Computed values

[SevenNet-l3i5 (machine-learned potential)] monoclinic Cd₄Pb₂Se₃STe₂ (C2, no. 5): volume of the unit cell = 833.9 Å³, number of formula units Z = 2
[LDA] Ti₃C₂Si MAX phase: volume of the unit cell = 137.6 Å³, number of atoms in the cell = 12, volume per atom = 11.46 Å³
[r²SCAN] orthorhombic Ca₂AuCu (Amm2, no. 38): volume of the unit cell = 195.8 Å³, number of atoms in the cell = 8
[r2SCAN+rVV10] trigonal Rb₃Ca₂PbBr₉ (P3̄m1, no. 164): volume of the unit cell (Z = 1) = 560.2 Å³
[PET-MAD-S 1.6 (machine-learned potential)] orthorhombic SnAl₂ (Immm, no. 71): volume of the unit cell (Z = 2) = 118.4 Å³
[HSE03] TiRu2Ni (P4/mmm): volume of the unit cell = 51.91 Å³, number of formula units Z = 1
[r²SCAN] Sc4Zr2Cu8Be12Zn3 (C2/m): volume of the unit cell = 722.7 Å³, number of atoms in the cell = 58
[PET-OMAD-S (machine-learned potential)] NaHg (R-3m): volume of the unit cell (hexagonal axes, Z = 3) = 149.3 Å³, volume per atom = 24.88 Å³